Simulation summary

We ran DFT-r2SCAN on Ga4CO4 in Cmc21 and found that its hydrostatic bulk modulus is 118 GPa.